Simulation summary

With DFT (LDA), we obtain for AlPd<sub>2</sub>La (space group R-3m) a volume of the conventional unit cell (hexagonal axes) of 237.0 Å³ and a number of formula units Z of 3.

Calculations on Sr2Hf2SiCl5 (space group Immm) with PET-OMAD-S (machine-learned potential) yield a unit cell volume of 471.7 Å³ and a number of atoms in the cell of 20.

With DFT (PBEsol), we obtain for Fr<sub>2</sub>GeCl<sub>4</sub> (space group I4/mmm) a conventional cell volume of 472.9 Å³ and a number of atoms in the cell of 14.

With DFT (r2SCAN), we obtain for Al<sub>2</sub>NaKO<sub>4</sub> (space group I-4) a cell volume V of 213.8 Å³ and a number of formula units Z of 2.

Calculations on ZnBN (space group R-3m) with r2SCAN+rVV10 yield a unit-cell volume (hexagonal axes, 36 atoms) of 392.4 Å³ and a volume per atom of 10.90 Å³.

Calculations on Al<sub>2</sub>AgCuNi<sub>4</sub> (space group Cmmm) with DFT (r2SCAN) yield a conventional cell volume (Z = 2) of 192.3 Å³.

Calculations on C<sub>16</sub>H<sub>15</sub>N<sub>3</sub>O<sub>5</sub> (space group P-1) with r2SCAN+rVV10 yield a cell volume (Z = 2) of 731.6 Å³.

Calculations on Rh<sub>9</sub>RuV<sub>2</sub> (space group P4/mmm) with DFT (r2SCAN) yield a unit cell volume of 162.5 Å³ and a number of formula units Z of 1.

Calculations on Au<sub>2</sub>ThRb<sub>2</sub>Te<sub>4</sub> (space group C2/m) with DFT (r2SCAN) yield a unit cell volume (Z = 2) of 659.5 Å³ and a volume per atom of 36.64 Å³.

Calculations on Mo<sub>2</sub>LiSbO<sub>8</sub> (space group C2/c) with DFT (r2SCAN) yield a cell volume of 586.1 Å³ and a number of atoms in the cell of 48.

With DFT (r2SCAN), we obtain for La4PtCu2Si3HCl (space group R3m) a unit cell volume (hexagonal axes) of 765.4 Å³ and a number of formula units Z of 3.

With DFT (PBE), we obtain for CuNi<sub>2</sub>Co (space group P4mm) a unit cell volume (4 atoms) of 44.56 Å³.

With r2SCAN+U, we obtain for Mn<sub>2</sub>Ra<sub>3</sub>O<sub>8</sub> (space group R-3m) a unit cell volume (hexagonal axes, 39 atoms) of 649.7 Å³.

With DFT (r2SCAN), we obtain for TiAl<sub>2</sub>SrO<sub>6</sub> (space group R32) a conventional cell volume (hexagonal axes) of 302.1 Å³ and a number of formula units Z of 3.

Calculations on GaFeCo<sub>2</sub> (space group P4/mmm) with hybrid DFT (HSE06) yield a volume of the conventional unit cell of 48.12 Å³ and a number of atoms in the cell of 4.

With PET-OMAD-S (machine-learned potential), we obtain for Sn<sub>5</sub>SSe<sub>3</sub>Te (space group I4mm) a volume of the unit cell of 538.9 Å³, a number of formula units Z of 2 and a volume per atom of 26.94 Å³.

Calculations on monoclinic silicon diphosphate with DFT (r2SCAN) yield a volume of the unit cell (40 atoms) of 435.2 Å³.

Calculations on Hf<sub>3</sub>Si (space group Pm-3m) with DFT (PBEsol) yield a cell volume of 75.08 Å³ and a number of formula units Z of 1.

With DFT (PBEsol), we obtain for Ga<sub>2</sub>Ag<sub>2</sub>SSe<sub>3</sub> (space group C2) a cell volume (16 atoms) of 372.8 Å³.

With r2SCAN+rVV10, we obtain for PbSrCs<sub>2</sub>Cl<sub>6</sub> (space group Fm-3m) a volume of the conventional unit cell of 1430 Å³ and a number of formula units Z of 4.

With DFT (r2SCAN), we obtain for Cd4Al6O12S (space group I-43m) a cell volume V of 691.4 Å³, a number of formula units Z of 2 and a volume per atom of 15.03 Å³.

Calculations on MoZrO<sub>4</sub> (space group P-1) with r2SCAN+rVV10 yield a unit-cell volume of 136.3 Å³ and a number of formula units Z of 2.

Calculations on Zn<sub>2</sub>Be<sub>2</sub>MgS<sub>5</sub> (space group R3m) with SevenNet-l3i5 (machine-learned potential) yield a cell volume (hexagonal axes) of 551.6 Å³ and a number of formula units Z of 3.

With DFT (LDA), we obtain for GeSi3 (space group Imm2) a volume of the conventional unit cell of 325.0 Å³, a number of atoms in the cell of 16 and a volume per atom of 20.31 Å³.

With PBE+U, we obtain for RbK2FeF5 (space group P4/mbm) a volume of the unit cell of 342.2 Å³, a number of formula units Z of 2 and a volume per atom of 19.01 Å³.

With DFT (PBEsol), we obtain for GaAl2AsP2 (space group P3m1) a unit cell volume of 126.9 Å³ and a number of atoms in the cell of 6.

With DFT (PBE), we obtain for ZnMn (space group Pm-3m) a unit cell volume of 26.72 Å³, a number of formula units Z of 1 and a volume per atom of 13.36 Å³.

With r2SCAN+rVV10, we obtain for Ag<sub>2</sub>CePbCl<sub>8</sub> (space group P2/m) a unit cell volume of 328.3 Å³, a number of formula units Z of 1 and a volume per atom of 27.36 Å³.

Calculations on Y2TiSnO7 (space group Imma) with r2SCAN+rVV10 yield a unit cell volume of 534.6 Å³, a number of atoms in the cell of 44 and a volume per atom of 12.15 Å³.

Calculations on LuNaRb<sub>2</sub>Br<sub>6</sub> (space group P2<sub>1</sub>/c) with r2SCAN+rVV10 yield a unit cell volume (20 atoms) of 636.6 Å³ and a volume per atom of 31.83 Å³.

With PET-OMAD-S (machine-learned potential), we obtain for NbTa<sub>2</sub>C<sub>3</sub> (space group Immm) a conventional cell volume of 131.7 Å³, a number of formula units Z of 2 and a volume per atom of 10.97 Å³.

With DFT (r2SCAN), we obtain for Rh3HgPbS2 (space group R-3m) a volume of the conventional unit cell (hexagonal axes, Z = 3) of 392.9 Å³.